| formula | space group | functional | ΔH_f [eV/atom] |
|---|---|---|---|
| Ca1 Ga2 O4 | Pna21, #33 | HSEsol | -2.4 |